Calculated properties

C2 N2 S3 Sc8 Se1 (C2/m, monoclinic) by r²SCAN → mean distance from Se to its 6 nearest neighbours 2.664 Å, mean distance from S to its 6 nearest neighbours 2.639 Å